DFT-HSE06 run on Mg7MnO8 (space group P4/mmm), uniaxially strained by -1% along [110] finished: 589 nm reflectivity = 6.143 %, refractive index at a wavelength of 589 nm = 1.659, k at 589 nm = 0.000, refractive index at a wavelength of 193 nm = 1.880, k at 193 nm = 0.032